Crystal & Space group & Method & Result \\
\hline
Ba$_2$IrO$_6$ & Fm-3m, #225 & HISS & cell volume (Z = 4) 540.7 Å³; volume per atom 15.02 Å³ \\
ordered CdCu$_2$S$_{2.5}$Se$_{0.5}$ & P3m1, #156 & DFT-PBEsol & conventional cell volume (12 atoms) 234.9 Å³ \\
Fe$_5$CoP$_3$ & Amm2, #38 & DFT-r2SCAN & cell volume (18 atoms) 195.8 Å³; volume per atom 10.88 Å³ \\
eta-AuSn4 & Ccce & HISS & conventional cell volume 500.9 Å³; number of formula units Z 4; volume per atom 25.04 Å³ \\